First-principles data

Crystal & Space group & Method & Remark & Result \\
\hline
RbMnHfF7 & Cmcm & r²SCAN+U & - & unit cell volume (Z = 4) 602.8 Å³ \\
RuCuZn & P4/nmm & DFT (r2SCAN) & - & conventional cell volume 77.21 Å³; number of formula units Z 2; volume per atom 12.87 Å³ \\
InAlTe$_{3}$ & Pm$\bar{3}$m & MS-PBEl & - & volume of the unit cell (Z = 1) 154.7 Å³ \\
Pb$_{2}$AlNbO$_{6}$ & P4/mmm & DFT (PBEsol) & - & unit cell volume (10 atoms) 121.3 Å³ \\
cubic perovskite BaMoO$_{3}$ & - & DFT (PBEsol) & - & volume of the conventional unit cell (5 atoms) 64.64 Å³ \\
Ba$_{24}$Cr$_{7}$WO$_{48}$ & Cm & DFT (r2SCAN) & - & cell volume V (Z = 2) 3253 Å³ \\
TiTaAg2 & P2/m & DFT (LDA) & - & volume of the unit cell (4 atoms) 64.73 Å³ \\
TaAlF$_{5}$ & Immm & DFT (PBEsol) & doubtful: a missing or small moment may come from starting with too little spin, or none & unit-cell volume 177.4 Å³; number of atoms in the cell 14 \\
Y$_{2}$AgSn & Amm2 & DFT (PBEsol) & - & cell volume V 204.4 Å³; number of atoms in the cell 8 \\
tetragonal TlInTe$_{2}$ & I4/mcm & PET-OMat-S (machine-learned potential) & - & unit-cell volume 558.5 Å³; number of atoms in the cell 16 \\
zinc-blende GaP & F-43m & GFN1-xTB (tight binding) & - & volume of the unit cell 180.2 Å³; number of atoms in the cell 8 \\
Mo4H3 & P3m1 & DFT (r2SCAN) & - & unit-cell volume (Z = 1) 68.18 Å³ \\
ordered Zr$_{0.5}$Ti$_{0.5}$O$_{2}$ & I$\bar{4}$m2 & DFT (r2SCAN) & - & conventional cell volume 154.4 Å³; number of atoms in the cell 12; volume per atom 12.86 Å³ \\
CSi$_{5}$ & P3m1 & GFN1-xTB (tight binding) & - & unit-cell volume (6 atoms) 109.8 Å³; volume per atom 18.30 Å³ \\
BaCdGaF$_{7}$ & C2/c & hybrid DFT (HSE06) & - & cell volume 1135 Å³; number of atoms in the cell 80; volume per atom 14.19 Å³ \\
La2OTe2 & Ibam & r²SCAN+D3(BJ)-ATM & - & unit-cell volume (20 atoms) 562.5 Å³ \\
K2LiOCl & P4/mmm & DFT (LDA) & - & unit cell volume (Z = 1) 98.07 Å³ \\
K2CuF2Br2 & C2/m & DFT (r2SCAN) & - & conventional cell volume (Z = 2) 314.5 Å³ \\
K3Pu2O5F2 & P-1 & r²SCAN+U & - & cell volume V (Z = 2) 412.8 Å³; volume per atom 17.20 Å³ \\
tetragonal MoPO5 & P4/n & DFT (PBEsol) & - & conventional cell volume (14 atoms) 162.2 Å³ \\
Cs5Cl4I & P4/mmm & DFT (PBE) & - & volume of the conventional unit cell 460.4 Å³; number of formula units Z 1 \\
AgCuPO$_{4}$ & P$\bar{1}$ & r²SCAN+rVV10 & - & unit cell volume 172.9 Å³; number of atoms in the cell 14 \\
LiNbOsSi & F$\bar{4}$3m & SevenNet-l3i5+D3(BJ) (machine-learned potential) & - & cell volume 221.6 Å³; number of formula units Z 4; volume per atom 13.85 Å³ \\
KSn2As2 & C2/m & DFT (r2SCAN) & - & cell volume 285.8 Å³; number of atoms in the cell 10 \\
GeSiCSn & Pmm2 & RPBE & - & cell volume (4 atoms) 78.31 Å³; volume per atom 19.58 Å³ \\
Cs$_{2}$AlH$_{5}$ & P4/mmm & PET-OMAD-S (machine-learned potential) & - & unit cell volume 151.3 Å³; number of formula units Z 1; volume per atom 18.92 Å³ \\
2H-AlP & - & GFN1-xTB (tight binding) & - & unit cell volume 86.02 Å³; number of atoms in the cell 4; volume per atom 21.50 Å³ \\
Ta$_{2}$RhCu & P4/mmm & PET-OMat-S (machine-learned potential) & - & unit-cell volume (4 atoms) 62.09 Å³ \\
Zn$_{3}$GaBN$_{4}$ & Cc & PET-OMAD-S+D3(BJ) (machine-learned potential) & - & volume of the unit cell (Z = 4) 433.6 Å³ \\
SrSn$_{2}$ & Pnma & hybrid DFT (HSE06) & - & unit-cell volume 802.3 Å³; number of formula units Z 8 \\
Sr2GaSbO6 & I4/m & DFT (r2SCAN) & - & conventional cell volume 244.0 Å³; number of formula units Z 2 \\
La4SiAsSe2 & P2/m & r²SCAN+rVV10 & - & unit-cell volume (Z = 1) 233.7 Å³ \\